At the r2SCAN meta-GGA level, Ba4O3F2 in #12 (at 300 K) shows an upper cut-off frequency enclosing 50% of the integrated spectral thermal conductivity κ(ω) for 100 nm grains of 55 1/cm and an upper cut-off frequency enclosing 90% of the integrated spectral thermal conductivity κ(ω) for 100 nm grains of 191 1/cm.
According to r2SCAN+rVV10 shifted to the HSE06 gap, GdFe(CN)6·4H2O in Cmcm has a real part of the refractive index for E ∥ a at 589 nm of 1.70, a refractive index along the b axis at 589 nm of 1.68 and a refractive index n_c at 589 nm of 1.68.
At the r2SCAN meta-GGA level, the HfOs (1 1 0) surface in #221 shows an E_surf of 2.8 J/m2.
At the r2SCAN meta-GGA level, RuZnO4 in #13 shows a formation energy per atom of -1.1 eV atom⁻¹.
At the r2SCAN meta-GGA level, LuGa(BO3)2 in #148 shows an oxygen electric field gradient (V_zz) of -7.02 ×10²¹ V/m², a (V_xx − V_yy)/V_zz at the O site of 0.77, a magnitude of the O quadrupole coupling constant of 4.34 MHz and a max. NQR freq. (O) of 1.19 MHz.
According to r2SCAN meta-GGA, Ba3ZrF10 in #63 has an electron effective mass m* of 17.00 m_0.
According to r2SCAN+rVV10, Y4IrCl5 in C2/m has an average volume of yttrium atoms by Bader partitioning of 16.1 Å3, an average volume of iridium atoms by Bader partitioning of 37.1 Å3 and an average volume of chlorine atoms by Bader partitioning of 33.0 Å3.
According to HSE06 hybrid DFT, Pd substituting for Zr in t-zirconium(IV) oxide has an E(+4/+3) - E_VBM of 0.57 eV, an E_CBM - E(+4/+3) of 5.14 eV, an E(0/-2) - E_VBM of 2.47 eV, an E_CBM - E(0/-2) of 3.25 eV, an E(-2/-3) - E_VBM of 3.82 eV and an E_CBM - E(-2/-3) of 1.89 eV.